* C16H6O8Zn2 (space group No. 15): r²SCAN+rVV10 ΔE_hull 199 meV atom⁻¹, energy of cohesion 5.64 eV per atom, ρ_calc 2.08 g/cm^3
* Ho6NpO12 (space group No. 148): r2SCAN (remark: 4f levels left out) ΔE_hull 0.0 meV atom⁻¹, ρ_calc 9.04 g/cm^3, net magnetisation without the 4f contribution 1 μB per formula unit
* potassium disilicate (space group No. 9): r2SCAN ΔE_hull 0.0 meV atom⁻¹, energy of cohesion 5.54 eV per atom, ρ_calc 2.58 g/cm^3 [measured: K2Si2O5 (phase not stated): density = 2.5 g/cm³]
* FeGa2(PO4)3 (space group C2): r²SCAN+U ΔE_hull 6 meV atom⁻¹, ρ_calc 3.37 g/cm^3
* RaGa2Sb2O7 (space group No. 155): r2SCAN ΔE_hull 0.0 meV atom⁻¹, energy of cohesion 4.69 eV per atom, ρ_calc 5.34 g/cm^3, formation energy per atom including spin-orbit coupling -2.006 eV per atom
* Ac2CuSnO6 (space group No. 12): r2SCAN ΔE_hull 32 meV atom⁻¹, energy of cohesion 5.69 eV per atom, ρ_calc 8.86 g/cm^3, formation energy per atom including spin-orbit coupling -2.563 eV per atom
* Ca3HfSi2O9 (space group No. 14): r2SCAN ΔE_hull 0.0 meV atom⁻¹, energy of cohesion 6.58 eV per atom, ρ_calc 4.26 g/cm^3, formation energy per atom including spin-orbit coupling -3.415 eV per atom
* CsAu3Se2 (space group P-3m1): r²SCAN+rVV10 ΔE_hull 0.0 meV atom⁻¹, energy of cohesion 3.41 eV per atom, ρ_calc 8.33 g/cm^3, formation energy per atom including spin-orbit coupling -0.455 eV per atom
* Rb2LiTiF6 (space group No. 71): r²SCAN+U ΔE_hull 0.0 meV atom⁻¹, ρ_calc 4.02 g/cm^3
* Cu6I5Cl (space group No. 156): r²SCAN+rVV10 ΔE_hull 39 meV atom⁻¹, energy of cohesion 3.01 eV per atom, ρ_calc 5.83 g/cm^3, formation energy per atom including spin-orbit coupling -0.216 eV per atom
* Nd4Si2O7S3 (space group No. 141): r2SCAN (remark: 4f levels left out) ΔE_hull 0.0 meV atom⁻¹, ρ_calc 5.50 g/cm^3
* YFeF6 (space group No. 148): r²SCAN+U ΔE_hull 57 meV atom⁻¹, ρ_calc 3.39 g/cm^3